Computed values

| compound | space group | functional | remark | result |
|---|---|---|---|---|
| IrCu3 | Pm-3m | LDA | - | unit-cell volume (Z = 1) 46.91 Å³ |
| monoclinic Cu₂GeS₂Se | #9 | r²SCAN+rVV10 | - | unit-cell volume (24 atoms) 457.7 Å³ |
| delafossite AgO₂Sc | #166 | r²SCANh | - | unit-cell volume (hexagonal axes, Z = 3) 164.8 Å³ |
| monoclinic Ba₄Ca₄Cd₃Zn | #8 | r2SCAN | - | unit-cell volume 1006 Å³; number of atoms in the cell 24 |
| SrNi | P63/mmc | r2SCAN | - | unit-cell volume 102.6 Å³; number of formula units Z 2 |
| cubic PdTa₃ | #223 | HSE06 | - | unit-cell volume 137.7 Å³; number of formula units Z 2 |
| rhombohedral Br₂CaCl₂Sr | #160 | MACE-MPA-0 (machine-learned potential) | - | unit-cell volume (hexagonal axes) 538.7 Å³; number of atoms in the cell 18 |
| monoclinic Hg₃S₂Se | #9 | PBEsol | - | unit-cell volume (Z = 4) 635.1 Å³ |
| monoclinic BaN₂ | #15 | r2SCAN | - | unit-cell volume 223.0 Å³; number of formula units Z 4 |
| AlBNP | P-6m2 | r²SCAN+D3(BJ) | - | unit-cell volume (Z = 1) 62.42 Å³; volume per atom 15.61 Å³ |
| cubic GaLi | #227 | LDA | - | unit-cell volume 224.2 Å³; number of atoms in the cell 16 |
| LuMo2Si2 | I4/mmm | HSEsol | - | unit-cell volume 166.8 Å³; number of atoms in the cell 10 |
| In3GaAs4 | Pmm2 | r2SCAN | - | unit-cell volume 215.7 Å³; number of formula units Z 1; volume per atom 26.96 Å³ |
| trigonal HfN₃Nb₂ | #164 | AM05 | - | unit-cell volume 64.22 Å³; number of formula units Z 1 |
| rhombohedral ordered MgS₀.₂Se₀.₈ | #160 | LDA | - | unit-cell volume (hexagonal axes, 30 atoms) 755.4 Å³ |
| tetragonal Cu₂F₈KSr | #82 | r2SCAN | - | unit-cell volume (24 atoms) 328.8 Å³ |
| rhombohedral BiO₃Sc | #161 | PBEsol | - | unit-cell volume (hexagonal axes) 403.1 Å³; number of formula units Z 6 |
| rhombohedral HfN₅NiY₃ | #160 | r2SCAN | - | unit-cell volume (hexagonal axes) 427.5 Å³; number of atoms in the cell 30; volume per atom 14.25 Å³ |
| tetragonal AgAlGaKS₄ | #82 | SevenNet-0 (machine-learned potential) | - | unit-cell volume (16 atoms) 393.3 Å³ |
| rhombohedral As₃SiTe₄Y₈ | #166 | r²SCAN+rVV10 | - | unit-cell volume (hexagonal axes) 1284 Å³; number of formula units Z 3 |
| orthorhombic Ti₂Zn₃Zr₃ | #71 | r2SCAN | - | unit-cell volume 292.0 Å³; number of formula units Z 2 |
| cubic Cr | #229 | r²SCAN+rVV10 | doubtful | unit-cell volume 22.31 Å³; number of atoms in the cell 2 |
| CsTi6O6N3 | P-31m | PBEsol | - | unit-cell volume 216.2 Å³; number of atoms in the cell 16 |
| rhombohedral NOTi₆ | #148 | HSE06 | - | unit-cell volume (hexagonal axes) 323.5 Å³; number of formula units Z 3 |